Computed values

Calculations on a neutral Mg vacancy in MgTe (F-43m) (Mg-rich) with r²SCAN+rVV10 yield a unrelaxed formation energy of 4.62 eV and a change of net moment of 2 μB.
With r²SCAN, we obtain for a neutral gallium vacancy in cubic Ga8As7N (No. 216) (Wyckoff 16e, x = 0.61, y = 0.61, z = 0.61, gallium-rich growth conditions) a unrelaxed formation energy of 3.74 eV.
With r²SCAN, we obtain for a neutral gallium vacancy in hexagonal titanium gallium nitride (Ti2GaN) (No. 194) (Ga-rich) a unrelaxed formation energy of 2.86 eV.
Calculations on a neutral holmium vacancy in hexagonal holmium cobalt telluride (Ho6CoTe2) (No. 189) (Wyckoff position 3f at (0.4, 0, 0), in the Ho-rich limit) with r²SCAN+rVV10 yield a unrelaxed formation energy of 1.88 eV.
Calculations on a neutral Si vacancy in Zr3SiC (Cmcm) (Si-rich) with r²SCAN yield a unrelaxed formation energy of 3.54 eV and a change of net moment of 0.0 μB.
With r²SCAN, we obtain for a neutral Al vacancy in Co2FeAl (Fm-3m) (Al-rich) (remark: ends as Co on Al's site beside a vacancy of Co) a unrelaxed formation energy of 4.34 eV and a change of net moment of 3 μB.
Calculations on a neutral Pt vacancy in SrPt2ZnAl (I-4m2) (Pt-rich) with r²SCAN yield a unrelaxed formation energy of 2.50 eV and a change of net moment of 0.0 μB.
Calculations on a neutral Se vacancy in Nb2O2(Se2O5)(SeO3)2 (Pc) (site 2a at 0.67 0.07 0.78, Se-rich) with r²SCAN yield a unrelaxed formation energy of 8.08 eV and a change of net moment of 2 μB.
With r²SCAN, we obtain for a neutral nitrogen vacancy in triclinic lanthanum iron nitride (LaFeN3) (No. 2) (Wyckoff 2i, x = 0.3, y = 0.73, z = 0.09, nitrogen-rich growth) a unrelaxed formation energy of 1.13 eV and a change of net moment of 1 μB.
Calculations on a neutral indium vacancy in tetragonal In-Bi compound InBi (No. 129) (In-rich) with r²SCAN+rVV10 (remark: ends as Bi on In's site beside a vacancy of Bi) yield a unrelaxed formation energy of 1.49 eV.
With r²SCAN, we obtain for a neutral boron vacancy in orthorhombic SrAlO(BO3) (No. 56) (B-rich) a unrelaxed formation energy of 11.22 eV and a change of net moment of 1 μB.
With r²SCAN, we obtain for a neutral calcium vacancy in cubic Ca-La-Pt compound CaLaPt (No. 216) (Ca-rich) a unrelaxed formation energy of 1.53 eV and a change of net moment of 0.0 μB.